With DFT (r2SCAN), we obtain for Bi2In8Zn [#71] (remark: metallic, and in good metals electrons carry most of the heat) a bulk over shear modulus of 4.56, a longitudinal sound speed of 2.56 km/s, a transverse sound speed of 1.05 km/s, a mean sound speed of 1.19 km/s, a Debye temperature of 118 K and a minimum lattice thermal conductivity of 0.29 W/(m K).